Cr2AlB2 (No. 65); r2SCAN; maximum magnetic moment on an individual atom 0.76 μB; magnetization 0.00 T; magnitude of the spin polarisation of the Fermi-level density of states 0.0 %; E(lowest non-FM order) − E(FM) -5 meV per magnetic atom
perovskite NaMnF3; PBE; maximum magnetic moment on an individual atom 4.15 μB; magnetization 0.00 T; E(lowest non-FM order) − E(FM) -56 meV per magnetic atom
K2MnTiCl6 (Pmc21); r²SCAN+U; maximum magnetic moment on an individual atom 4.47 μB; magnetization 0.00 T; E(lowest non-FM order) − E(FM) -59 meV per magnetic atom
CrO(PO4) (No. 85); r²SCAN+U+rVV10; maximum magnetic moment on an individual atom 0.83 μB; magnetization 0.15 T; E(lowest non-FM order) − E(FM) 1 meV per magnetic atom
MnPd3Ge2 (No. 62); r2SCAN (remark: the magnetic order is undecided); maximum magnetic moment on an individual atom 3.97 μB; magnetization 0.51 T; magnitude of the spin polarisation of the Fermi-level density of states 25 %
Mn2(SO4)3 (No. 2); r²SCAN+U; maximum magnetic moment on an individual atom 3.40 μB; magnetization 0.00 T; E(lowest non-FM order) − E(FM) -3 meV per magnetic atom
URh2Zn2 (No. 139); r2SCAN (remark: the magnetic order is undecided); maximum magnetic moment on an individual atom 1.98 μB; magnetization 0.00 T; magnitude of the spin polarisation of the Fermi-level density of states 0.0 %; E(lowest non-FM order) − E(FM) -3.5 meV per magnetic atom
K2NiO2 (R-3m); r2SCAN; maximum magnetic moment on an individual atom 1.28 μB; magnetization 0.00 T; E(lowest non-FM order) − E(FM) -2.5 meV per magnetic atom
CeCrOsO6 (No. 149); r²SCAN+U; maximum magnetic moment on an individual atom 2.36 μB; magnetization 0.00 T; E(lowest non-FM order) − E(FM) -37 meV per magnetic atom
CaMnO3 (No. 148); r2SCAN; maximum magnetic moment on an individual atom 2.51 μB; magnetization 0.00 T; E(lowest non-FM order) − E(FM) -39.4 meV per magnetic atom; vs experiment: CaMnO3 (perovskite, Pnma): ordered moment = 2.7 μB (for Mn, 97% of Mn as Mn4+)
YMgCoH6 (No. 216); r2SCAN; maximum magnetic moment on an individual atom 1.22 μB; magnetization 0.00 T; E(lowest non-FM order) − E(FM) -148 meV per magnetic atom
Sr2VO3Cl (No. 129); r²SCAN+U+rVV10; maximum magnetic moment on an individual atom 1.44 μB; magnetization 0.00 T; E(lowest non-FM order) − E(FM) -7 meV per magnetic atom